formula; space group; method; volume [Å³ per atom]
ThCr2Si2-type BaPd2As2; I4/mmm; BEEF-vdW; 22